Q: What does HSE06 hybrid DFT give for the (010) face of Cs2Sb [No. 62] (film thickness 9.5 Å) (remark: doubtful)?
A: The surface electron affinity is 1.27 eV.

Task: estimate the r2SCAN meta-GGA result for the (101) surface of HfZrO4 [I41md] (ending in 2 O over 2 O and HfZr3, from the bulk band edges).
Answer: surface electron affinity 2.69 eV

Task: estimate the r²SCAN+rVV10 result for the (001) face of C26H24MnN6O2S2 [No. 2] (top layer half a plane of Mn, then H, CN, N, C, C2H and HN, from the bulk band edges).
Answer: surface electron affinity 3.41 eV

Q: What does r2SCAN meta-GGA give for the (100) face of PbFCl-type LaSF (top layer LaSF, then LaSF, from the bulk band edges)?
A: The surface electron affinity is 3.81 eV.

Q: What does HSE06 hybrid DFT give for the (100) face of GaLiSi2O6 [No. 15] (top layer O, then LiGa, from the bulk band edges)?
A: The surface electron affinity is 2.70 eV.

Q: What does DFT (PBEsol) give for the (100) face of α-ThCl4 (film thickness 12.9 Å)?
A: The surface electron affinity is 4.36 eV.

Task: estimate the TM result for the (111) face of K2PtCl6-type TiK2Cl6 (film thickness 11.2 Å).
Answer: surface electron affinity 4.46 eV

Task: estimate the r2SCAN meta-GGA result for the (100) face of K2ZnN4H8 [No. 2] (top layer 3 H (out of 4 H), then half a plane of N, N, H (out of 4 H) and Zn, from the bulk band edges).
Answer: surface electron affinity 1.90 eV

Q: What does DFT (PBEsol) give for the (010) surface of HgZn2Te3 [Cc] (13.2 Å film)?
A: The surface electron affinity is 3.95 eV.

Q: What does r2SCAN meta-GGA give for the (001) face of CaSi2B2O8 [No. 62] (top layer Si2O2, then O, from the bulk band edges)?
A: The surface electron affinity is 1.40 eV.

Task: estimate the HSE06 hybrid DFT result for the (112) face of CaZnFeAs2O10 [No. 2] (top layer half a plane of Ca, then O, from the bulk band edges).
Answer: surface electron affinity 6.76 eV

Task: estimate the r2SCAN meta-GGA result for a two-dimensional crystal of PtVSe4 (remark: doubtful).
Answer: electron affinity 4.80 eV

Task: estimate the HSE06 hybrid DFT result for the (110) face of Zn2Ge3O8 [No. 212] (top layer half a plane of Ge4O4, then 2 O, from the bulk band edges).
Answer: surface electron affinity 3.93 eV

Task: estimate the r2SCAN meta-GGA result for the (100) surface of La2Zn2SbAsO2 [P4mm] (ending in LaZnSbO over LaZnAsO, from the bulk band edges).
Answer: surface electron affinity 3.26 eV

Task: estimate the HSE06 hybrid DFT result for the (001) face of V2Mn2CsO7Cl [No. 28] (top layer Mn, then Cl, from the bulk band edges).
Answer: surface electron affinity 2.60 eV

Q: What does r²SCAN+rVV10 give for the (001) surface of Sr2SeS [P4/mmm] (ending in SrSe over SrS, from the bulk band edges)?
A: The surface electron affinity is 2.43 eV.

Q: What does r²SCAN+D3(BJ)-ATM give for the (100) face of ZnHg2STe2 [No. 119] (film thickness 6.5 Å)?
A: The surface electron affinity is 4.18 eV.

Q: What does HSE06 hybrid DFT give for the (110) face of TaAg3Te4 [No. 215] (top layer half a plane of Ag2Te2, then AgTaTe2, from the bulk band edges)?
A: The surface electron affinity is 2.88 eV.

Task: estimate the TM result for a two-dimensional crystal of SnCu2Br6 [No. 148] (4 ML).
Answer: surface electron affinity 5.22 eV

Task: estimate the r2SCAN meta-GGA result for the (31-1) surface of Ba2Ti3O8 [C2/m] (ending in O over O and Ti, from the bulk band edges).
Answer: surface electron affinity 2.80 eV

Task: estimate the r²SCAN+D3(BJ) result for the (010) face of ordered In0.25Al0.75P0.5As0.5 [No. 8] (film thickness 8.0 Å).
Answer: surface electron affinity 4.07 eV

Task: estimate the HSE06 hybrid DFT result for the (11-20) surface of MgHg2ZnTe4 [R3m] (11.3 Å film).
Answer: surface electron affinity 3.91 eV

Task: estimate the HSE06 hybrid DFT result for the (010) face of IrSiTe [No. 14] (top layer Si, then Te, from the bulk band edges).
Answer: surface electron affinity 4.19 eV

Task: estimate the HSE06 hybrid DFT result for the (011) face of C7H6CuMo2N4O7 [No. 2] (top layer O (out of OH2), then 2 H (out of OH2) and N, from the bulk band edges).
Answer: surface electron affinity 4.99 eV

Task: estimate the N12-SX result for the (100) face of AlCaSiN3 [No. 4] (film thickness 4.9 Å).
Answer: surface electron affinity 1.03 eV

Q: What does HSE06 hybrid DFT give for the (001) face of KB5O7(OH)2·H2O [No. 14] (top layer H, then O (out of B2O), O2H (out of O3H), half a plane of O, O (out of O3H), B, B (out of BO), 2 B and O, from the bulk band edges)?
A: The surface electron affinity is 1.08 eV.

Q: What does HSE06 hybrid DFT give for the (101) face of AuI [No. 138] (top layer half a plane of Au, then I, from the bulk band edges)?
A: The surface electron affinity is 3.52 eV.

Q: What does HSE06 hybrid DFT give for the (102) surface of CuAuAl2Te4 [I-4] (ending in Te over CuAuAl2Te3, from the bulk band edges)?
A: The surface electron affinity is 3.57 eV.

Task: estimate the HSE06 hybrid DFT result for the (100) face of AuCuF4 [No. 2] (top layer half a plane of Cu, then F, from the bulk band edges).
Answer: surface electron affinity 5.27 eV

Q: What does r2SCAN meta-GGA give for the (01-12) face of SnMgF6 [No. 148] (top layer half a plane of F, then 2 F and MgSn, from the bulk band edges)?
A: The surface electron affinity is 5.07 eV.

Task: estimate the r²SCAN+D3(BJ) result for a two-dimensional crystal of ordered Hf0.5Zr0.5S1.75Se0.25 [No. 8] (2 ML).
Answer: surface electron affinity 5.21 eV

Task: estimate the HSE06 hybrid DFT result for the (110) face of CaC2 [No. 139] (top layer CaC2, then CaC2, from the bulk band edges).
Answer: surface electron affinity 3.22 eV